DFT results

When HgCd2Te3 (Cmc21, no. 36) is calculated with r2SCAN+rVV10, the vibrational free energy (50 K) is 15 meV/atom, the vibrational free energy (100 K) is 5 meV/atom, the vibrational free energy (200 K) is -30 meV/atom, the vibrational free energy (298 K) is -76 meV/atom, the vibrational free energy (600 K) is -262 meV/atom and the vibrational free energy (1000 K) is -570 meV/atom.
When MgSc2O4 (Fd-3m) is calculated with r2SCAN, the vibrational free energy (50 K) is 70 meV/atom, the vibrational free energy (100 K) is 70 meV/atom, the vibrational free energy (200 K) is 64 meV/atom, the vibrational free energy (298 K) is 52 meV/atom, the vibrational free energy (600 K) is -22 meV/atom and the vibrational free energy (1000 K) is -175 meV/atom.
When K2PdF6 (potassium hexafluoropalladate(IV)) (P-3m1, no. 164) is calculated with r2SCAN, the vibrational free energy (50 K) is 47 meV/atom, the vibrational free energy (100 K) is 44 meV/atom, the vibrational free energy (200 K) is 28 meV/atom, the vibrational free energy (298 K) is 3 meV/atom, the vibrational free energy (600 K) is -112 meV/atom and the vibrational free energy (1000 K) is -323 meV/atom.
We ran r2SCAN+rVV10 on BaP3 (C2/m) and found that its vibrational free energy (50 K) is 41 meV/atom, its vibrational free energy (100 K) is 38 meV/atom, its vibrational free energy (200 K) is 21 meV/atom, its vibrational free energy (298 K) is -6 meV/atom, its vibrational free energy (600 K) is -127 meV/atom and its vibrational free energy (1000 K) is -347 meV/atom.
We ran r2SCAN on ScRu3C (Pm-3m) and found that its vibrational free energy (50 K) is 50 meV/atom, its vibrational free energy (100 K) is 48 meV/atom, its vibrational free energy (200 K) is 35 meV/atom, its vibrational free energy (298 K) is 14 meV/atom, its vibrational free energy (600 K) is -92 meV/atom and its vibrational free energy (1000 K) is -290 meV/atom.
We ran r2SCAN on NaY3SiS7 (P63, no. 173) and found that its vibrational free energy (50 K) is 42 meV/atom, its vibrational free energy (100 K) is 40 meV/atom, its vibrational free energy (200 K) is 26 meV/atom, its vibrational free energy (298 K) is 2 meV/atom, its vibrational free energy (600 K) is -111 meV/atom and its vibrational free energy (1000 K) is -319 meV/atom.
We ran r2SCAN on Mg3Pt2Al (Fd-3m, no. 227) and found that its vibrational free energy (50 K) is 36 meV/atom, its vibrational free energy (100 K) is 32 meV/atom, its vibrational free energy (200 K) is 15 meV/atom, its vibrational free energy (298 K) is -12 meV/atom, its vibrational free energy (600 K) is -137 meV/atom and its vibrational free energy (1000 K) is -363 meV/atom.
When skutterudite cobalt triarsenide is calculated with r2SCAN, the vibrational free energy (50 K) is 40 meV/atom, the vibrational free energy (100 K) is 38 meV/atom, the vibrational free energy (200 K) is 25 meV/atom, the vibrational free energy (298 K) is 2 meV/atom, the vibrational free energy (600 K) is -110 meV/atom and the vibrational free energy (1000 K) is -318 meV/atom.
We ran r2SCAN on NASICON-type calcium zirconium phosphate and found that its vibrational free energy (50 K) is 90 meV/atom, its vibrational free energy (100 K) is 89 meV/atom, its vibrational free energy (200 K) is 80 meV/atom, its vibrational free energy (298 K) is 65 meV/atom, its vibrational free energy (600 K) is -11 meV/atom and its vibrational free energy (1000 K) is -164 meV/atom.
When Zr2RuPdSb2 (I-42d) is calculated with r2SCAN, the vibrational free energy (50 K) is 30 meV/atom, the vibrational free energy (100 K) is 26 meV/atom, the vibrational free energy (200 K) is 8 meV/atom, the vibrational free energy (298 K) is -21 meV/atom, the vibrational free energy (600 K) is -154 meV/atom and the vibrational free energy (1000 K) is -391 meV/atom.
When NiAs-type MnSb (P63/mmc) is calculated with r2SCAN, the vibrational free energy (50 K) is 25 meV/atom, the vibrational free energy (100 K) is 20 meV/atom, the vibrational free energy (200 K) is -3 meV/atom, the vibrational free energy (298 K) is -38 meV/atom, the vibrational free energy (600 K) is -187 meV/atom and the vibrational free energy (1000 K) is -445 meV/atom.
We ran r2SCAN on LaPtGe2 (Cmcm, no. 63) and found that its vibrational free energy (50 K) is 24 meV/atom, its vibrational free energy (100 K) is 19 meV/atom, its vibrational free energy (200 K) is -5 meV/atom, its vibrational free energy (298 K) is -41 meV/atom, its vibrational free energy (600 K) is -193 meV/atom and its vibrational free energy (1000 K) is -454 meV/atom.
We ran r2SCAN on Al2WO6 (P-31m, no. 162) and found that its vibrational free energy (50 K) is 85 meV/atom, its vibrational free energy (100 K) is 85 meV/atom, its vibrational free energy (200 K) is 81 meV/atom, its vibrational free energy (298 K) is 71 meV/atom, its vibrational free energy (600 K) is 9 meV/atom and its vibrational free energy (1000 K) is -127 meV/atom.
We ran r2SCAN+U on silver jarosite (AgFe3(SO4)2(OH)6) and found that its vibrational free energy (50 K) is 134 meV/atom, its vibrational free energy (100 K) is 132 meV/atom, its vibrational free energy (200 K) is 124 meV/atom, its vibrational free energy (298 K) is 111 meV/atom, its vibrational free energy (600 K) is 40 meV/atom and its vibrational free energy (1000 K) is -101 meV/atom.
When LaZr2F11 (Ibam, no. 72) is calculated with r2SCAN, the vibrational free energy (50 K) is 49 meV/atom, the vibrational free energy (100 K) is 47 meV/atom, the vibrational free energy (200 K) is 33 meV/atom, the vibrational free energy (298 K) is 11 meV/atom, the vibrational free energy (600 K) is -97 meV/atom and the vibrational free energy (1000 K) is -297 meV/atom.
When CrB-type nickel monoboride is calculated with r2SCAN, the vibrational free energy (50 K) is 72 meV/atom, the vibrational free energy (100 K) is 71 meV/atom, the vibrational free energy (200 K) is 64 meV/atom, the vibrational free energy (298 K) is 49 meV/atom, the vibrational free energy (600 K) is -29 meV/atom and the vibrational free energy (1000 K) is -188 meV/atom.
When AuPClF3 (Pnma, no. 62) is calculated with r2SCAN+rVV10, the vibrational free energy (50 K) is 57 meV/atom, the vibrational free energy (100 K) is 52 meV/atom, the vibrational free energy (200 K) is 33 meV/atom, the vibrational free energy (298 K) is 5 meV/atom, the vibrational free energy (600 K) is -118 meV/atom and the vibrational free energy (1000 K) is -335 meV/atom.
We ran r2SCAN+rVV10 on AgTa2F12 (P-1, no. 2) and found that its vibrational free energy (50 K) is 52 meV/atom, its vibrational free energy (100 K) is 49 meV/atom, its vibrational free energy (200 K) is 33 meV/atom, its vibrational free energy (298 K) is 8 meV/atom, its vibrational free energy (600 K) is -106 meV/atom and its vibrational free energy (1000 K) is -313 meV/atom.
When Na3Li3Sc2F12 (Ia-3d) is calculated with r2SCAN, the vibrational free energy (50 K) is 53 meV/atom, the vibrational free energy (100 K) is 51 meV/atom, the vibrational free energy (200 K) is 39 meV/atom, the vibrational free energy (298 K) is 19 meV/atom, the vibrational free energy (600 K) is -82 meV/atom and the vibrational free energy (1000 K) is -273 meV/atom.
We ran r2SCAN on AgMgGaF6 (P-31c, no. 163) and found that its vibrational free energy (50 K) is 52 meV/atom, its vibrational free energy (100 K) is 49 meV/atom, its vibrational free energy (200 K) is 36 meV/atom, its vibrational free energy (298 K) is 14 meV/atom, its vibrational free energy (600 K) is -92 meV/atom and its vibrational free energy (1000 K) is -289 meV/atom.
When TiRuRhAl (F-43m, no. 216) is calculated with r2SCAN, the vibrational free energy (50 K) is 44 meV/atom, the vibrational free energy (100 K) is 43 meV/atom, the vibrational free energy (200 K) is 32 meV/atom, the vibrational free energy (298 K) is 11 meV/atom, the vibrational free energy (600 K) is -94 meV/atom and the vibrational free energy (1000 K) is -290 meV/atom.
When Ca4TiN4 (P-1, no. 2) is calculated with r2SCAN, the vibrational free energy (50 K) is 60 meV/atom, the vibrational free energy (100 K) is 59 meV/atom, the vibrational free energy (200 K) is 50 meV/atom, the vibrational free energy (298 K) is 33 meV/atom, the vibrational free energy (600 K) is -56 meV/atom and the vibrational free energy (1000 K) is -230 meV/atom.
We ran r2SCAN+rVV10 on Mn2Ga2S5 (P-3m1, no. 164) and found that its vibrational free energy (50 K) is 38 meV/atom, its vibrational free energy (100 K) is 35 meV/atom, its vibrational free energy (200 K) is 19 meV/atom, its vibrational free energy (600 K) is -129 meV/atom and its vibrational free energy (1000 K) is -349 meV/atom.
We ran r2SCAN on PrP5 (praseodymium pentaphosphide) (P21/m, no. 11) and found that its vibrational free energy (50 K) is 49 meV/atom, its vibrational free energy (100 K) is 46 meV/atom, its vibrational free energy (200 K) is 33 meV/atom, its vibrational free energy (298 K) is 11 meV/atom, its vibrational free energy (600 K) is -96 meV/atom and its vibrational free energy (1000 K) is -296 meV/atom.